Q: What does r2SCAN+U give for K2MnF5 in C2/c?
A: The hole mass parallel to the c-axis is 1.8 mₑ.

Q: What does DFT-r2SCAN give for In₂Au₄ScLa in R3̄m?
A: The V/N is 21 Å³ per atom.